First-principles data

Co-Rh-Pt compound CoRhPt6 (space group P4/mmm, tetragonal); r2SCAN meta-GGA; ΔE_hull: 12 meV/atom; energy of cohesion: 5.60 eV atom⁻¹; DOS at EF: 1.02 per eV per atom; band value of the electronic specific heat coefficient: 19.28 mJ/(mol K²); density: 18.76 g/cm³; E_form (SOC): -0.065 eV atom⁻¹
WMoRu2 (space group P4/mmm); DFT (PBEsol); lowest optical phonon frequency at Γ (imaginary shown as negative): 123.4 cm^-1; αV/3 (300 K): 7.279 ×10⁻⁶ K⁻¹; Gruneisen gamma at 300 K: 2.470; isobaric heat capacity at 300 K: 99.44 J/(mol K); entropy at 298.15 K: 139.88 J/(mol K)
La-Lu-Co-Sn compound La3LuCo4Sn2 (space group Amm2, orthorhombic); PBEsol+DMFT; electronic specific heat coefficient Cel/T: 33.66 mJ/(mol K²)
Sc2InB2 (space group Cmmm); r2SCAN meta-GGA; ΔE_hull: 98 meV/atom; energy of cohesion: 5.23 eV atom⁻¹; DOS at EF: 0.36 per eV per atom; band value of the electronic specific heat coefficient: 4.20 mJ/(mol K²); density: 5.13 g/cm³
Ca-Co-Ga compound CaCoGa2 (space group R-3m, rhombohedral); r2SCAN meta-GGA; ΔE_hull: 145 meV/atom; energy of cohesion: 3.43 eV atom⁻¹; DOS at EF: 0.36 per eV per atom; band value of the electronic specific heat coefficient: 3.36 mJ/(mol K²); density: 5.24 g/cm³
lanthanum scandium gallium oxide La2ScGaO6 (space group P21/c, monoclinic); r2SCAN meta-GGA; isochoric heat capacity CV at T = 50 K: 32 J/(mol K); isochoric heat capacity CV at T = 100 K: 87 J/(mol K); isochoric heat capacity CV at T = 200 K: 165 J/(mol K); isochoric heat capacity CV at T = 298 K: 202 J/(mol K); isochoric heat capacity CV at T = 600 K: 235 J/(mol K); isochoric heat capacity CV at T = 1000 K: 244 J/(mol K)
hafnium zirconium silicide HfZr2Si2 (space group P4/mbm, tetragonal); r2SCAN meta-GGA; ΔE_hull: 0.0 meV/atom; energy of cohesion: 6.33 eV atom⁻¹; DOS at EF: 0.72 per eV per atom; band value of the electronic specific heat coefficient: 8.50 mJ/(mol K²); density: 7.50 g/cm³; E_form (SOC): -0.911 eV atom⁻¹
MoGeO2 (space group P3m1, trigonal), constrained to the MoSnO2 lattice; PBEsol+DMFT; electronic specific heat coefficient Cel/T: 5.472 mJ/(mol K²)
Hf2Cu2Sn (space group Cmmm); r2SCAN meta-GGA; ΔE_hull: 52 meV/atom; energy of cohesion: 5.02 eV atom⁻¹; DOS at EF: 0.72 per eV per atom; band value of the electronic specific heat coefficient: 8.50 mJ/(mol K²); density: 11.42 g/cm³; E_form (SOC): -0.262 eV atom⁻¹
a-Ta0.5Nb0.3Bi0.2Ox; r2SCAN+rVV10 (remark: a learned potential made the glass); S_vib at T = 300 K: 2.62 k_B per atom; ZPVE: 68.0 meV/atom
copper manganese platinum oxide CuMnPtO6 (space group C2/c, monoclinic); r2SCAN+U; ΔE_hull: 126 meV/atom; DOS at EF: 0.25 per eV per atom; band value of the electronic specific heat coefficient: 5.40 mJ/(mol K²); density: 7.40 g/cm³; E_form (SOC): -0.922 eV atom⁻¹
U3Ru4Al12 (space group P63/mmc); r2SCAN meta-GGA; ΔE_hull: 8 meV/atom; energy of cohesion: 5.02 eV atom⁻¹; DOS at EF: 0.47 per eV per atom; band value of the electronic specific heat coefficient: 21.1 mJ/(mol K²); density: 7.54 g/cm³; E_form (SOC): -0.574 eV atom⁻¹
lanthanum iridium zinc germanide La2Ir3ZnGe4 (space group P-4m2, tetragonal); r2SCAN meta-GGA; ΔE_hull: 52 meV/atom; energy of cohesion: 5.38 eV atom⁻¹; DOS at EF: 0.56 per eV per atom; band value of the electronic specific heat coefficient: 13.2 mJ/(mol K²); density: 10.57 g/cm³; E_form (SOC): -0.754 eV atom⁻¹
MgSn2O3 (space group Pnma); r2SCAN meta-GGA; isochoric heat capacity CV at T = 50 K: 26.4 J/(mol K); isochoric heat capacity CV at T = 100 K: 57.6 J/(mol K); isochoric heat capacity CV at T = 200 K: 102.0 J/(mol K); isochoric heat capacity CV at T = 298 K: 123.0 J/(mol K); isochoric heat capacity CV at T = 600 K: 142.2 J/(mol K); isochoric heat capacity CV at T = 1000 K: 147.0 J/(mol K)
AlB2-type NbB2 (space group P6/mmm, hexagonal), under biaxial strain of -1.6% in the (10-10) plane; PBEsol+DMFT; electronic specific heat coefficient Cel/T: 2.484 mJ/(mol K²); vs measured: unstrained NbB2 (P6/mmm): Sommerfeld coefficient 2.331 mJ/(mol K²)
Ca-Rh-Au compound Ca2Rh3Au (space group R-3m, rhombohedral); r2SCAN meta-GGA; ΔE_hull: 1 meV/atom; energy of cohesion: 4.51 eV atom⁻¹; DOS at EF: 0.59 per eV per atom; band value of the electronic specific heat coefficient: 8.28 mJ/(mol K²); density: 8.83 g/cm³; E_form (SOC): -0.536 eV atom⁻¹
K2PdSe2 (space group Immm); r2SCAN+rVV10; vib. entropy (50 K): 26.5 J/(mol K); vib. entropy (100 K): 77.0 J/(mol K); vib. entropy (200 K): 150.0 J/(mol K); vib. entropy (298 K): 197.0 J/(mol K); vib. entropy (600 K): 282.5 J/(mol K); vib. entropy (1000 K): 346.0 J/(mol K)
Au5Sn with Pb on 2 of 4 Sn sites; r2SCAN meta-GGA (remark: it fails the test of stability); relative formation volume ΔVf/V_elements: 0.15 %; enthalpy of formation: 0.0027 eV/atom; reaction energy for formation from competing phases: 0.0503 eV/atom
Pd-Cu-Sn compound PdCu6Sn (space group P-6m2, hexagonal); r2SCAN meta-GGA; ΔE_hull: 96 meV/atom; energy of cohesion: 3.87 eV atom⁻¹; DOS at EF: 0.26 per eV per atom; band value of the electronic specific heat coefficient: 4.96 mJ/(mol K²); density: 9.59 g/cm³; E_form (SOC): -0.028 eV atom⁻¹
W-Co-Al-Cu compound W2Co6Al3Cu (space group I4mm, tetragonal); PBEsol+DMFT; electronic specific heat coefficient Cel/T: 21.29 mJ/(mol K²)
Cr-Rh compound Cr2Rh3 (space group I4/mmm, tetragonal); r2SCAN meta-GGA; energy of cohesion: 4.79 eV atom⁻¹; DOS at EF: 1.01 per eV per atom; band value of the electronic specific heat coefficient: 11.95 mJ/(mol K²); density: 10.13 g/cm³
V2CSi (space group Pmn21, orthorhombic); PBEsol+DMFT; electronic specific heat coefficient Cel/T: 5.924 mJ/(mol K²)
Co-Mn compound Co3Mn (space group P-6m2, hexagonal); PBEsol+DMFT; electronic specific heat coefficient Cel/T: 29.760 mJ/(mol K²)
CaRhO (space group P42/mmc); PBEsol+DMFT; electronic specific heat coefficient Cel/T: 12.492 mJ/(mol K²)
Ta-Pd compound TaPd8 (space group I4/mmm, tetragonal); PBEsol+DMFT; electronic specific heat coefficient Cel/T: 7.677 mJ/(mol K²)
lithium calcium cobalt nitride Li3CaCoN3 (space group R-3, rhombohedral); r2SCAN meta-GGA; ΔE_hull: 34 meV/atom; energy of cohesion: 3.75 eV atom⁻¹; DOS at EF: 0.33 per eV per atom; band value of the electronic specific heat coefficient: 6.24 mJ/(mol K²); density: 3.09 g/cm³
strontium nickel platinum oxide Sr3NiPtO6 (space group R-3c, rhombohedral); r2SCAN+U; average atomic volume at 300 K: 13.71 Å³ per atom; density at 300 K: 6.74 g/cm³; B_static: 121 GPa; volumetric elastic modulus at 0 K: 118 GPa; volumetric elastic modulus at 300 K: 114 GPa; heat capacity at constant pressure (T = 300 K): 233 J/(mol K)
Rh-Co-Al compound Rh4CoAl5 (space group P4/mmm, tetragonal); PBEsol+DMFT; electronic specific heat coefficient Cel/T: 7.81 mJ/(mol K²)
RuW7S16 (space group Cm); r2SCAN+rVV10, harmonic (remark: relaxed again to a volume 8% larger than its try's); upper-to-lower edge frequency ratio of the lowest phonon band gap (r2SCAN, 1 if no gap): 1.18; phonon zero-point energy computed with the r2SCAN functional: 51.8 meV/atom; r2SCAN phonon entropy Sph(298 K): 547 J/(mol K)
orthorhombic HoCrO3; r2SCAN+U; vib. entropy (50 K): 5.5 J/(mol K); vib. entropy (100 K): 21.0 J/(mol K); vib. entropy (200 K): 57.5 J/(mol K); vib. entropy (298 K): 91.5 J/(mol K); vib. entropy (600 K): 166.0 J/(mol K); vib. entropy (1000 K): 226.5 J/(mol K)
wurtsalt ZnZrN2; r2SCAN, quasi-harmonic to first order, at constant pressure, with the electrons' part, if any; r2SCAN-calculated heat capacity Cp at 300 K: 79.2 J/(mol K)
Ni-Pt-Zn compound NiPt5Zn4 (space group P4/mmm, tetragonal); PBEsol+DMFT; electronic specific heat coefficient Cel/T: 19.28 mJ/(mol K²)